Calculated properties

[PBEsol] In2GaAlP4 (space group P3m1, no. 156): conventional cell volume (8 atoms) = 182.2 Å³
[SevenNet-l3i5 (machine-learned potential)] BaSrCrO4 (space group P21/m): conventional cell volume (Z = 2) = 247.5 Å³
[r2SCAN] Y2Pt4AlSn3 (space group P-4m2, no. 115): conventional cell volume = 208.6 Å³, number of atoms in the cell = 10, volume per atom = 20.86 Å³
[PBEsol] Zn3S2Se (space group P3m1, no. 156): conventional cell volume = 121.6 Å³, number of formula units Z = 1, volume per atom = 20.26 Å³
[r2SCAN] LuBi2O4I (space group P4/mmm, no. 123): conventional cell volume (Z = 1) = 145.4 Å³
[MS0] Ti3Nb3Pt2 (space group R32, no. 155): conventional cell volume (hexagonal axes) = 392.1 Å³, number of formula units Z = 3
[SCAN+rVV10] cubic BAs (space group F-43m): conventional cell volume = 108.8 Å³, number of formula units Z = 4, volume per atom = 13.60 Å³
[optB86b-vdW] GaS2 (space group P-4m2, no. 115): conventional cell volume = 68.49 Å³, number of atoms in the cell = 3
[r2SCAN] Au2ClBr (space group P3m1): conventional cell volume (4 atoms) = 102.6 Å³
[rev-vdW-DF2] VZr2Pt2S10 (space group P-3m1, no. 164): conventional cell volume (15 atoms) = 296.5 Å³, volume per atom = 19.77 Å³
[r2SCAN] CuHf4S8 (space group Pmma, no. 51): conventional cell volume = 551.5 Å³, number of formula units Z = 2
[LDA] orthorhombic perovskite calcium manganese oxide: conventional cell volume (20 atoms) = 194.6 Å³
[r2SCAN+U] RbCrCl3 (space group Cc, no. 9): conventional cell volume (40 atoms) = 1052 Å³, volume per atom = 26.30 Å³
[HSE12] Cd2SSe (space group P-4m2, no. 115): conventional cell volume = 216.3 Å³, number of formula units Z = 2
[vdW-DF3-opt2] NaLa2TlTe4 (space group P2/m, no. 10): conventional cell volume (Z = 1) = 286.0 Å³
[LDA] Hf3AlC (space group Pm-3m, no. 221): conventional cell volume (5 atoms) = 84.24 Å³